compound, space group, theory, result
orthorhombic MgGaF5, C2221, r²SCAN, Ga–F nearest-neighbor distance 1.84 Å; Mg–F nearest-neighbor distance 1.93 Å
monoclinic Sr2Cu3Si2, C2/m, r²SCAN, Cu–Si nearest-neighbor distance 2.42 Å; Sr–Cu nearest-neighbor distance 3.18 Å
tetragonal Ni2RhPd, P4/mmm, r²SCAN, Ni–Rh nearest-neighbor distance 2.57 Å; Ni–Pd nearest-neighbor distance 2.63 Å
monoclinic LiSeF5, Cc, r²SCAN, Se–F nearest-neighbor distance 1.71 Å; Li–F nearest-neighbor distance 1.86 Å
tetragonal Sr2MgIr4Ga3, P-4m2, r²SCAN, Ir–Ga nearest-neighbor distance 2.50 Å; Mg–Ir nearest-neighbor distance 2.58 Å; Sr–Ga nearest-neighbor distance 3.28 Å
monoclinic Y3CoZn, C2/m, r²SCAN, first-neighbor distance r(Co–Co) 2.27 Å; first-neighbor distance r(Zn–Zn) 2.54 Å; Y–Co nearest-neighbor distance 2.76 Å
tetragonal U2PtSb4, P-4m2, r2SCAN+rVV10, Pt–Sb nearest-neighbor distance 2.64 Å; first-neighbor distance r(Sb–Sb) 3.10 Å; U–Pt nearest-neighbor distance 3.12 Å
Li4Np3TiS8, R-3m, r²SCAN, Ti–S nearest-neighbor distance 2.60 Å; Li–S nearest-neighbor distance 2.69 Å; Np–S nearest-neighbor distance 2.76 Å
monoclinic Tl3La2AcS6, C2/m, r2SCAN+rVV10, La–S nearest-neighbor distance 2.90 Å; Ac–S nearest-neighbor distance 2.97 Å; Tl–S nearest-neighbor distance 3.22 Å
monoclinic CH6CdI3N3, P21/c, r2SCAN+rVV10, N–H nearest-neighbor distance 1.01 Å; C–N nearest-neighbor distance 1.33 Å; H–I nearest-neighbor distance 2.78 Å; Cd–I nearest-neighbor distance 2.99 Å
tetragonal Mg4IrAu3, P4/mmm, r²SCAN, Mg–Ir nearest-neighbor distance 2.69 Å; Mg–Au nearest-neighbor distance 2.82 Å
orthorhombic GdSI, Pmmn, r2SCAN+rVV10, Gd–S nearest-neighbor distance 2.74 Å; Gd–I nearest-neighbor distance 3.06 Å
orthorhombic NaHgPO4, Cmcm, r²SCAN, P–O nearest-neighbor distance 1.53 Å; Hg–O nearest-neighbor distance 2.09 Å; Na–O nearest-neighbor distance 2.36 Å
rhombohedral CaPt(BO3)2, R-3, r²SCAN, B–O nearest-neighbor distance 1.38 Å; Pt–O nearest-neighbor distance 2.01 Å; Ca–O nearest-neighbor distance 2.35 Å
triclinic K4CuP2S8, P-1, r2SCAN+rVV10, P–S nearest-neighbor distance 2.02 Å; Cu–S nearest-neighbor distance 2.31 Å; K–S nearest-neighbor distance 3.08 Å
orthorhombic Sc2Co2Al, Cmmm, r²SCAN, first-neighbor distance r(Co–Co) 2.32 Å; Sc–Co nearest-neighbor distance 2.63 Å; Co–Al nearest-neighbor distance 2.65 Å
rhombohedral Cu3Co9O16, R3m, r2SCAN+U, Cu–O nearest-neighbor distance 1.88 Å; Co–O nearest-neighbor distance 1.90 Å
LaCoCuAl5, Imm2, r²SCAN, Co–Al nearest-neighbor distance 2.26 Å; Cu–Al nearest-neighbor distance 2.35 Å; La–Cu nearest-neighbor distance 3.22 Å
monoclinic NaAg2SnF8, P2/m, r2SCAN+rVV10, Sn–F nearest-neighbor distance 1.96 Å; Ag–F nearest-neighbor distance 2.16 Å; Na–F nearest-neighbor distance 2.18 Å
monoclinic Sm2NiSnO6, P21/c, r2SCAN+U, Sn–O nearest-neighbor distance 2.06 Å; Ni–O nearest-neighbor distance 2.09 Å; Sm–O nearest-neighbor distance 2.30 Å
Mg3Zr, P4/mmm, r²SCAN, first-neighbor distance r(Mg–Mg) 3.12 Å; Mg–Zr nearest-neighbor distance 3.16 Å
orthorhombic Mg6Ir11B6, Pmmm, r²SCAN, Ir–B nearest-neighbor distance 2.13 Å; first-neighbor distance r(Mg–Mg) 2.65 Å; Mg–Ir nearest-neighbor distance 2.66 Å; Mg–B nearest-neighbor distance 2.67 Å
Rb5KTe3, C2/c, r2SCAN+rVV10, K–Te nearest-neighbor distance 3.59 Å; Rb–Te nearest-neighbor distance 3.62 Å
Ti2Sb, Pnma, r²SCAN, Ti–Sb nearest-neighbor distance 2.72 Å
hexagonal Ni3Pd3Ge2Si, P-62m, r²SCAN, Ni–Si nearest-neighbor distance 2.33 Å; Ni–Ge nearest-neighbor distance 2.38 Å; Pd–Si nearest-neighbor distance 2.44 Å
triclinic C10H12AgN7O3, P-1, r2SCAN+rVV10, N–H nearest-neighbor distance 1.01 Å; C–H nearest-neighbor distance 1.08 Å; O–N nearest-neighbor distance 1.24 Å; C–N nearest-neighbor distance 1.33 Å; Ag–N nearest-neighbor distance 2.16 Å
HfIr2Au, P4/mmm, r²SCAN, Hf–Ir nearest-neighbor distance 2.80 Å; Ir–Au nearest-neighbor distance 2.80 Å
triclinic Co(PO4)(OH), P-1, r2SCAN+U, H–O nearest-neighbor distance 0.99 Å; P–O nearest-neighbor distance 1.52 Å; Co–O nearest-neighbor distance 1.83 Å
hexagonal UPtAl, P-62m, r²SCAN, Pt–Al nearest-neighbor distance 2.64 Å; U–Pt nearest-neighbor distance 2.95 Å
orthorhombic LaGaAl, Pnma, r²SCAN, Ga–Al nearest-neighbor distance 2.62 Å; La–Ga nearest-neighbor distance 3.21 Å
monoclinic La8CoGa2, C2/m, r²SCAN, La–Co nearest-neighbor distance 2.98 Å; La–Ga nearest-neighbor distance 3.18 Å
monoclinic Ba6AgSe2I3, C2/m, r2SCAN+rVV10, Ba–Se nearest-neighbor distance 3.27 Å; Ag–Ba nearest-neighbor distance 3.29 Å; Ba–I nearest-neighbor distance 3.57 Å